formula & space group & functional & total spin moment [μB/formula unit] \\
\hline
Zn3Be3P4 & Pmm2, orthorhombic & PBEsol & 0.00 \\
PbFr2F4 & Fd-3m, cubic & r²SCAN & 0.00 \\